Computed values

Ta3V (Cmcm) by r2SCAN → states at the Fermi level 1.02 per eV per atom
Sc6NiP2 (P-62m, hexagonal) by r2SCAN → states at the Fermi level 0.60 per eV per atom
NiPdAgIn (F-43m, cubic) by r2SCAN → states at the Fermi level 0.48 per eV per atom
Zr3PdPt2Zn3 (P-62m, hexagonal) by r2SCAN → states at the Fermi level 0.57 per eV per atom
Zr2RhGa2 (P4/mbm, tetragonal) by r2SCAN → states at the Fermi level 0.51 per eV per atom
EuCo2P2 (I4/mmm, tetragonal) by r2SCAN → states at the Fermi level 0.63 per eV per atom
Na4P3 (Cmcm) by r2SCAN → states at the Fermi level 0.14 per eV per atom
Ca2Pt7GaSi3 (I-4m2) by r2SCAN → states at the Fermi level 0.23 per eV per atom
BaYPd2In4 (Amm2, orthorhombic) by r2SCAN → states at the Fermi level 0.43 per eV per atom
Ag12Zn3Al (P4/mmm) by r2SCAN → states at the Fermi level 0.28 per eV per atom
Rb3Ag2CaBr9 (P-3m1) by r2SCAN+rVV10 → states at the Fermi level 0.26 per eV per atom
ZrCoSi3 (Cmmm) by r2SCAN → states at the Fermi level 0.30 per eV per atom
Mg2RuZn (Imm2, orthorhombic) by r2SCAN → states at the Fermi level 0.46 per eV per atom
Sr4CaMn2O6S2 (P-4m2) by r2SCAN → states at the Fermi level 0.12 per eV per atom
Mg8Au2In3 (Cmmm, orthorhombic) by r2SCAN → states at the Fermi level 0.35 per eV per atom
Mg6Rh2Cu (P-3m1) by r2SCAN → states at the Fermi level 0.47 per eV per atom
Sc3Zr3PdTe2 (P-62m, hexagonal) by r2SCAN → states at the Fermi level 0.70 per eV per atom
BiAm3Ru4O14 (R-3m, rhombohedral) by r2SCAN → states at the Fermi level 0.29 per eV per atom
Ca4PuS5 (I4/mmm, tetragonal) by r2SCAN → states at the Fermi level 0.17 per eV per atom
Ca3Cu2Zn9 (Immm, orthorhombic) by r2SCAN → states at the Fermi level 0.37 per eV per atom
Hf2PS2 (R-3m) by r2SCAN+rVV10 → states at the Fermi level 0.27 per eV per atom
ZrVAl6 (P4/mmm, tetragonal) by r2SCAN → states at the Fermi level 0.26 per eV per atom
TiPdAuGa (F-43m, cubic) by r2SCAN → states at the Fermi level 0.52 per eV per atom
Cu3Ni4ZrO12 (Im-3, cubic) by r2SCAN+U → states at the Fermi level 0.17 per eV per atom
Ti3Ru2Au (P4/mmm, tetragonal) by r2SCAN → states at the Fermi level 0.71 per eV per atom
MnNi7 (Fm-3m, cubic) by r2SCAN → states at the Fermi level 0.92 per eV per atom
BaZn2SnBi (P4/nmm) by r2SCAN+rVV10 → states at the Fermi level 0.25 per eV per atom
Ca2Pt3Ge5 (Ibam) by r2SCAN → states at the Fermi level 0.31 per eV per atom
VNi2Pt5 (Pbam, orthorhombic) by r2SCAN → states at the Fermi level 0.97 per eV per atom
TiNbZnSn (Pmmm) by r2SCAN → states at the Fermi level 0.48 per eV per atom